Calculated properties

[vdW-DF2] AuCdI3 (C2/m): volume of the conventional unit cell = 798.6 Å³, number of atoms in the cell = 20
[r²SCAN+rVV10] InGa (P4/mmm): volume of the conventional unit cell = 43.42 Å³, number of formula units Z = 1
[GGA-PBEsol] Hf4CoIr3Sb4 (P-43m): volume of the conventional unit cell (Z = 1) = 238.4 Å³
[MACE-MPA-0 (machine-learned potential)] Li2PbNAs (P4/mmm): volume of the conventional unit cell (5 atoms) = 81.48 Å³
[GGA-PBEsol] Cr6InP (Pm-3): volume of the conventional unit cell = 97.12 Å³, number of formula units Z = 1, volume per atom = 12.14 Å³
[r²SCAN+SOC] CuZn2WAs4 (I-42m): volume of the conventional unit cell = 354.6 Å³, number of atoms in the cell = 16
[PET-MAD-S 1.6 (machine-learned potential)] Al4GaN4As (I-4m2): volume of the conventional unit cell = 249.7 Å³, number of formula units Z = 2, volume per atom = 12.49 Å³
[GGA-PBEsol] InGaAlAs3 (P3m1): volume of the conventional unit cell = 147.3 Å³, number of formula units Z = 1
[GGA-PBEsol] Ba2LaNbO6 (R-3): volume of the conventional unit cell (hexagonal axes) = 474.9 Å³, number of atoms in the cell = 30
[PET-OMat-S (machine-learned potential)] LaPt3Al2 (P6/mmm): volume of the conventional unit cell = 110.9 Å³, number of formula units Z = 1
[r²SCAN] CsSc2F7 (I4/mcm): volume of the conventional unit cell = 687.2 Å³, number of atoms in the cell = 40
[r²SCAN] LiRuP2O6 (R3): volume of the conventional unit cell (hexagonal axes, 30 atoms) = 487.4 Å³, volume per atom = 16.25 Å³
[GGA-PBE] GaAlNP (P3m1): volume of the conventional unit cell (Z = 2) = 125.5 Å³
[r²SCAN] Ag5S2F (Cm): volume of the conventional unit cell (Z = 2) = 285.0 Å³
[r²SCAN] BaPdGe2 (R-3m): volume of the conventional unit cell (hexagonal axes) = 286.8 Å³, number of formula units Z = 3
[r²SCAN+D3(BJ)] W2S3Se (P3m1): volume of the conventional unit cell = 222.8 Å³, number of formula units Z = 2
[GGA-PBEsol] CsHgAlP2 (C2/m): volume of the conventional unit cell = 557.4 Å³, number of formula units Z = 4
[r²SCAN] Ni4FeAl5 (P4/mmm): volume of the conventional unit cell = 116.6 Å³, number of atoms in the cell = 10
[r²SCAN] LuCuO3 (Pbcm): volume of the conventional unit cell (Z = 4) = 232.9 Å³, volume per atom = 11.65 Å³
[r²SCAN] GdBe2Si2 (I4/mmm): volume of the conventional unit cell = 149.1 Å³, number of formula units Z = 2
[r²SCAN] tungsten digermanide (WGe2) (I4/mmm): volume of the conventional unit cell = 90.36 Å³, number of formula units Z = 2, volume per atom = 15.06 Å³
[rev-vdW-DF2] ZnGeS2 (P3m1): volume of the conventional unit cell (Z = 1) = 82.11 Å³
[r²SCAN] BaMn(SO4)2 (P321): volume of the conventional unit cell (12 atoms) = 172.4 Å³, volume per atom = 14.37 Å³
[PET-OMat-S (machine-learned potential)] CaTiIrIn (F-43m): volume of the conventional unit cell = 297.3 Å³, number of atoms in the cell = 16